At the MACE-MPA-0 (machine-learned potential) level, Ni3Pd3InSn [Pm] shows a unit cell volume of 118.7 Å³ and a number of atoms in the cell of 8.
At the PBEsol level, Mg4Pd2GaAl [P-6m2] shows a unit cell volume (8 atoms) of 142.0 Å³ and a volume per atom of 17.75 Å³.
At the PET-OMat-S (machine-learned potential) level, Ga3AlP2Sb2 [R3m] shows a volume of the unit cell (hexagonal axes, 24 atoms) of 609.1 Å³.
At the r2SCAN+rVV10 level, R8 Si [R-3] shows a unit cell volume (hexagonal axes, 24 atoms) of 433.5 Å³ and a volume per atom of 18.06 Å³.
At the PBE level, Li3Cd [Fm-3m] shows a volume of the unit cell (16 atoms) of 293.0 Å³.
According to LDA, SbAlN2 [R-3m] has a unit cell volume (hexagonal axes) of 136.5 Å³ and a number of formula units Z of 3.
At the MACE-MPA-0 (machine-learned potential) level, Mn3PdN [P-4m2] (remark: doubtful) shows a volume of the conventional unit cell (5 atoms) of 59.65 Å³.
At the PET-OMat-S (machine-learned potential) level, BaSrPt2Pb6 [Amm2] shows a unit cell volume of 612.9 Å³, a number of formula units Z of 2 and a volume per atom of 30.64 Å³.